Computed values

Calculations on SrEuCN2Br2 (Cm) with r2SCAN yield a calculated lowest direct bandgap of 1.35 eV. Calculations on L12 Ni3Fe (Pm-3m) with r2SCAN yield a magnetic moment of 1.3 μB/atom. When it is measured, the saturation moment per atom is 1.2 μB (Cu3Au type, 0 K, ordered state). Calculations on TaNiSi2 (Cmcm) with HSE06 yield a cell volume per atom of 14 Å^3/atom. Calculations on Ga2InY3La3Ge3 (C2) (+3% (001) biaxial strain) with r²SCAN+rVV10+SOC yield an electronic DOS in a window of about ±0.4 eV centered on the Fermi energy of 0.700 states/eV per atom, a strain energy per atom of 20.25 meV per atom and an average in-plane stress (tensile positive) of 3.892 GPa. Calculations on the Ca_Al^{0} defect (next to 10 Al) in Al11RhCa (P-1) (supercell size: 26 atoms) with r2SCAN yield an electronic DOS in a window of about ±0.4 eV centered on the Fermi energy of 0.367 states/eV per atom. Calculations on SnSCNF (Pnma) with r²SCAN+rVV10 yield an electron DOS effective mass of 3.3 m_e, an effective density of states for electrons at room temperature of 1.5e+20 per cm³, an E_CB2 − E_CB1 of 0.00 eV, a hole effective mass of 1.2 m_e, a valence-band density-of-states effective mass of 1.9 m_e and an effective density of states in the valence band at room temperature of 6.4e+19 per cm³. With r²SCAN+rVV10, we obtain for a film of monoclinic As2Se3(010) on hexagonal CrSi2(10-10) a minimum interfacial distance of 2.41 Å. With r2SCAN, we obtain for RhMoV (P4/nmm) a bare conduction-electron plasma energy Ep of 4.58 eV, a lowest bare plasma energy over all polarisations of 3.13 eV, a lowest bulk plasmon energy of 11.89 eV, an αs (opaque sample) of 34 %, a daylight transmittance of a 10 nm film of 10 % and a hyperbolic window width of 0.00 eV. Calculations on C6H4ClNO2 (P-1) (at p = 1.5 GPa) with LDA yield a harmonic mean of the directional hole effective masses of 1.969 m_e. With r²SCAN+rVV10, we obtain for ZnMgSe2 (Cm) a hole effective mass along b of 0.77 m_e, a mh* (21° from a*) of 0.96 m_e and a mh* (21° from c) of 1.4 m_e. With DD-r²SCANH, we obtain for Mg2AsN3 (Cmc21) (+3.38% shear strain between [100] and [001]) an absorption edge at α = 10 μm⁻¹ of 5.995 eV, an optical reflectance for 589 nm light of 11.36 %, an index of refraction at 589 nm of 2.017, an extinction coefficient κ (λ = 589 nm) of 0.000, an index of refraction at 193 nm of 2.707 and an extinction coefficient κ (λ = 193 nm) of 0.309. Calculations on SnRh2S3 (P-3m1) with HSE06 yield a calculated fundamental gap including spin–orbit effects of 0.00 eV. With r²SCAN+rVV10, we obtain for BaCaPdZn (R3m) (remark: metallic, and in good metals electrons carry most of the heat) a ratio of bulk to shear moduli (K/G) of 2.87, a longitudinal wave speed cL of 2.91 km/s, a transverse acoustic velocity of 1.42 km/s, a vm of 1.59 km/s, a ΘD of 149 K and a minimal lattice thermal conductivity (k_min) of 0.31 W/(m·K). With r²SCAN + SOC, we obtain for Ge3AsP2 (C2/m) (remark: The undoped crystal's own electrons and holes change the coefficient by 10 μV/K or more up to 10¹⁹ per cm³ at 900 K, and the second set's often at heavier doping and lower temperature too. Those values hang on the gap, and on giving electrons and holes the same relaxation time. r2SCAN usually makes a gap too narrow. HSE06 gives these bands a gap of 1.07 eV) an intrinsic electrical conductivity divided by the relaxation time at 600 K of 0.0058 ×10¹⁸ per Ω m s and an intrinsic electrical conductivity divided by the relaxation time at 900 K of 0.12 ×10¹⁸ per Ω m s. With HSE06, we obtain for Mn2MgB2 (I4/mmm) (remark: doubtful: it relaxed to a cell whose proportions differ from the given one's by over 8%) a magnetic moment of 1.5 μB/atom. Calculations on Ag2CdSiSeS3 (Cm) with r2SCAN yield a magnetic moment of 0.0 μB/atom. With r2SCAN, we obtain for AlIr2HfCa (I-4m2) a shear modulus of elasticity of 37.2 GPa, an elastic modulus (E) of 102 GPa, a Poisson ratio (ν) of 0.37, a density ρ of 10.5 g/cm3, an inverse volume compressibility of 129 GPa and an A^U of 0.74. Calculations on HgNa2SiSe4 (I-42m) with HSE06 yield an a of 5.809 Å, a lattice constant c of 13.41 Å, a density ρ of 4.333 g/cm3 and an average nearest-neighbour interatomic distance of 2.473 Å. Calculations on the V_O^{0} defect in W2Bi4TeO15 (C2/c) with r²SCANh yield a total magnetic moment change ΔM upon vacancy formation of 0.00 Bohr magnetons. With r2SCAN, we obtain for Zn3IrMg2 (R-3m) a CIELAB lightness L* of 77, a CIELAB red-green coordinate a* of 0.00, a CIELAB b* (+ yellow, − blue) of 3 and a C*ab of 3. With r2SCAN, we obtain for Cu4Zr2As5 (I4/mmm) an ε2 at 3 eV excluding the intraband (Drude) term of 13 and an ε2 at 5 eV excluding the intraband (Drude) term of 11. Calculations on Al6CoFe5 (P2/m) with r2SCAN yield a C44 of 129 GPa, a C55 of 49.1 GPa, a C66 of 134 GPa, a C15 of -31.2 GPa, a C25 of -2.8 GPa and a C35 of -21.8 GPa. With PBEsol+DMFT, we obtain for Au substituting for Ti in Ti2AlC MAX phase (P63/mmc) (1 in 16) a highest long-lived on-site d-electron moment in the paramagnetic (PM) phase of 0.116 Bohr magnetons and an instantaneous d-shell moment (maximum over sites) of 1.559 Bohr magnetons. Calculations on interstitial O in Ruddlesden-Popper Sr3Fe2O6 (I4/mmm) with r²SCAN+U yield a binding energy Eb of one inserted O atom of 0.31 eV, a change in cell volume induced by one extra oxygen atom of 0.7 Å^3, a change in total magnetization of the cell upon insertion of one O atom of 0.00 Bohr magnetons and a magnitude of the relaxation volume of a single O interstitial of 0.7 Å^3.